DFT results

- K3NdSb2O6 (P-3m1): r2SCAN (remark: 4f moments left out) net magnetic moment 0.00 μB per formula unit
- CePd2In (Fm-3m): PBEsol+SOC net magnetic moment 0.37 μB per formula unit
- Pd2Si (Fm-3m): r2SCAN net magnetic moment 0.00 μB per formula unit
- NaSbS2 (Pnma): PBE net magnetic moment 0.00 μB per formula unit
- TaMn2Fe6 (Imm2): r2SCAN net magnetic moment 16.51 μB per formula unit
- SnSbTe3 (P2_1/m): r2SCAN net magnetic moment 0.00 μB per formula unit
- Hf2N2S (Immm): HSE06+D3 net magnetic moment 0.00 μB per formula unit
- CoNi5Cu4 (P4/mmm): PBEsol (remark: another spin order may be lower) net magnetic moment 2.96 μB per formula unit
- famatinite Cu3SbS4: r2SCAN net magnetic moment 0.00 μB per formula unit
- LaMnGa2 (P4/mmm): r2SCAN (remark: another spin order may be lower) net magnetic moment 3.51 μB per formula unit
- Ag6Ge4Si4BP13 (I-4): r2SCAN net magnetic moment 0.00 μB per formula unit
- CuHg2As2O8 (P-1): r2SCAN (remark: another spin order may be lower) net magnetic moment 1.00 μB per formula unit
- LiY5Mo2O12 (Cm): r2SCAN+U net magnetic moment 0.00 μB per formula unit
- Zn14Ta13S15 (P-4m2): r2SCAN net magnetic moment 0.00 μB per formula unit
- TiRhCu2 (I4/mmm): r2SCAN net magnetic moment 0.00 μB per formula unit
- Mg2HfTiN4 (C2/c): r2SCAN+rVV10 net magnetic moment 0.00 μB per formula unit
- KAg2Br3 (P-4m2): r2SCAN+rVV10 net magnetic moment 0.00 μB per formula unit
- Ti3VO8 (P2/m): PBE (remark: another spin order may be lower) net magnetic moment 1.00 μB per formula unit
- Hf2ON2 (P-3c1): r2SCAN net magnetic moment 0.00 μB per formula unit
- Ni9Bi (P4/mmm): r2SCAN (remark: the magnetic order is undecided) net magnetic moment 6.03 μB per formula unit
- CrMo2C2 (C2/m): r2SCAN+rVV10 (remark: another spin order may be lower) net magnetic moment 2.05 μB per formula unit
- CsGaTe2 (I-42d): HSE06 net magnetic moment 0.00 μB per formula unit
- CoNi3Cu8 (Pm-3m): PBEsol (remark: another spin order may be lower) net magnetic moment 1.59 μB per formula unit
- Fe4CoB3 (Cmcm): r2SCAN net magnetic moment 10.62 μB per formula unit
- CaLu2O4 (Cmcm): PBEsol net magnetic moment 0.00 μB per formula unit
- LaTaO2F4 (P63/m): r2SCAN+rVV10 net magnetic moment 0.00 μB per formula unit
- K6TiTe4 (P63mc): r2SCAN (remark: the magnetic order is undecided) net magnetic moment 2.00 μB per formula unit
- SrMnO3 (Pm-3m): r2SCAN net magnetic moment 0.00 μB per formula unit
- NaSCN (Pnma): r2SCAN net magnetic moment 0.00 μB per formula unit
- AgMnSi (P4/nmm): rVV10 (remark: another spin order may be lower) net magnetic moment 2.01 μB per formula unit
- Al4CO4 (Cmc21): HSE06 net magnetic moment 0.00 μB per formula unit
- K2Cu2TiS4 (P4_2/mcm): HSEsol net magnetic moment 0.00 μB per formula unit